Task: estimate the DFT-r2SCAN result for orthorhombic Ni2Ca3As3 (Cmcm).
Answer: interband part of Im ε(ω) at a photon energy of 3 eV 8.1 and interband part of Im ε(ω) at a photon energy of 5 eV 7.4

Task: estimate the HSE06+SOC result for Ba2SrAl2As4 (C2/m).
Answer: undoped Seebeck coefficient at 600 K in the density-of-states scattering model -567 μV/K and undoped Seebeck coefficient at 900 K in the density-of-states scattering model -402 μV/K

Task: estimate the DFT-r2SCAN result for tetragonal Ga2MgO4 (P4122).
Answer: conduction-band effective mass parallel to the ab plane 0.31 m_0 and electron effective mass along c 0.31 m_0

Task: estimate the r2SCAN+rVV10 result for orthorhombic Fe2SeS2 (Pmmn).
Answer: magnetic moment 0.00 Bohr magnetons per atom

Q: What does DFT-r2SCAN give for orthorhombic Ru6Sc5La (Immm)?
A: The R at λ = 450 nm is 42 %, the R at λ = 550 nm is 47 %, the R at λ = 633 nm is 47 % and the R at λ = 650 nm is 47 %.

Task: estimate the r2SCAN+D3(BJ)-ATM+SOC result for monoclinic Mg2BaSi2O7 (C2/c) (+1% uniaxial deformation along [100]).
Answer: electron band mass 0.43 m_0

Q: What does vdW-DF-C09 give for zinc-blende GaSb (F-43m) (+2.25% shear strain between [110] and [001])?
A: The lowest optical phonon frequency at Γ (imaginary shown as negative) is 222.8 cm⁻¹.

Task: estimate the DFT-r2SCAN result for Cr3Fe3Ga2B (P-62m).
Answer: largest atomic magnetic moment 2.45 μ_B, μ_0M_s 0.00 T, abs((N_↑ − N_↓)/(N_↑ + N_↓)) at E_F 0.00 % and energy advantage of parallel spin alignment over the best alternative arrangement -77 meV per magnetic atom

Task: estimate the DFT-HSE06 result for sodalite-type Al6Sr4O12S.
Answer: theoretical smallest direct gap 4.45 eV and theoretical band gap with SOC 4.44 eV

Task: estimate the DFT-HSE06 result for a (100) slab of tetragonal Ag3AsS4 (I-42m) (11.3 Å thin film).
Answer: theoretical minimum direct energy gap 2.215 eV

Q: What does HSE06+D3 give for trigonal TeSbCl (P3m1)?
A: The theoretical band gap E_g is 1.64 eV.

Task: estimate the DFT-r2SCAN result for orthorhombic Pd2YLa (Amm2).
Answer: La 5d PDOS at E_F (states/eV/La atom) 0.77, La 4f PDOS at E_F (states/eV/La atom) 0.085, Y 4d PDOS at E_F (states/eV/Y atom) 0.81 and Pd 4d PDOS at E_F (states/eV/Pd atom) 0.092

Task: estimate the harmonic phonons in HSE06 (as a correction to r2SCAN's, with PBEsol+U's Born charges) result for orthorhombic CrVO4 (Cmcm).
Answer: one-dimensional root-mean-square displacement of oxygen at 298 K (HSE06) 0.078 Å and HSE06 oxygen phonon band center 477 cm⁻¹

Task: estimate the DFT-r2SCAN result for Nb2Fe3Ge (R-3m).
Answer: bulk resistivity times mean free path along the axis where the product is largest 15.9 ×10⁻¹⁶ Ω m²

Q: What does r2SCAN+SOC give for electrons in Ba2LaNbO6 (C2/m)?
A: The max. power factor/τ (Seebeck magnitude ≥ 100 μV/K, T = 300 K) is 18 ×10¹⁰ W/(m K² s).

Q: What does evGW@r2SCAN give for trigonal ordered Mg0.25Zn0.75Se0.5Te0.5 (P3m1) (-1.2% biaxial strain parallel to (0001))?
A: The theoretical minimum direct energy gap is 2.282 eV.

Task: estimate the DFT-r2SCAN result for cubic Sc2CaS4 (Fd-3m).
Answer: theoretical smallest direct gap 2.32 eV

Task: estimate the DFT-HSE06 result for Ca2AgTaO6 (P21/m).
Answer: HSE06 hole complexity factor 3.8, hole mass m_h along the lowest-mass direction with the HSE06 hybrid functional 0.62 m_0, HSE06 hole effective mass along the heaviest direction 18.23 m_0, HSE06 minimum direct VB1–VB2 splitting near the VBM 0.00 eV, assured HSE06 complexity factor for holes 2.4 and assured valence-band density of states effective mass at the HSE06 level 2.41 m_0

Task: estimate the r2SCAN+rVV10 result for amorphous B2O3/Al2O3-doped SiO2 (6 mol% B2O3 and 3.8 mol% Al2O3) (remark: a learned potential made the glass).
Answer: mass per unit volume 2.196 g cm⁻³, Young's modulus E 61.875 GPa, mean cation coordination number 3.897, mean bond length ⟨d⟩ 1.606 Å and E_form -2.935 eV per atom

Task: estimate the DFT-r2SCAN result for TiOs2Zn (Fm-3m).
Answer: ΔE_f -0.16 eV per atom

Q: What does DFT-r2SCAN give for orthorhombic Pt4Mg2Si3 (Cmce)?
A: The main component V_zz of the EFG tensor at Mg is -1.48 ×10²¹ V/m², the asymmetry parameter η of the Mg EFG tensor is 0.17, the abs(C_Q) for Mg is 7.12 MHz and the position of the highest-frequency peak in the magnesium NQR spectrum is 2.12 MHz.

Task: estimate the DFT-r2SCAN result for tetragonal Ga2ZnRu4Fe (P4/mmm).
Answer: mean atomic volume 13.3 Å³ per atom

Q: What does DFT-HSE06 give for trigonal NbRbCsF6 (P-31c)?
A: The theoretical smallest direct gap is 2.49 eV.

Task: estimate the DFT-r2SCAN result for cubic NiFe7 (Im-3m) (remark: metallic, and in good metals electrons carry most of the heat).
Answer: carrier thermal conductivity LσT at room temperature calculated with PBEsol 86 W/mK, bulk/shear modulus ratio 2.13, longitudinal speed of sound 6.24 km s⁻¹, shear wave velocity 3.36 km s⁻¹, average elastic wave velocity v_m 3.75 km s⁻¹, Debye temperature θ_D 493 K and κ_min 1.4 W/mK